Computed values

| formula | symmetry | functional | result |
|---|---|---|---|
| Ba2IrO5 | Pnma | DFT (r2SCAN) | Pugh's ductility index (B/G) 1.85; longitudinal sound velocity 4.53 km s⁻¹; transverse speed of sound 2.54 km s⁻¹; Debye sound velocity vD 2.82 km s⁻¹; Debye temperature (ΘD) 340 K; κL,min 0.88 W/mK |
| V₂O₅(001)/Li₂CeP₂(0001) heterointerface | - | r²SCAN+rVV10 with HSE06 band edges | VBM of V₂O₅ relative to Li₂CeP₂ -1.90 eV; CBM of V₂O₅ relative to Li₂CeP₂ -0.50 eV |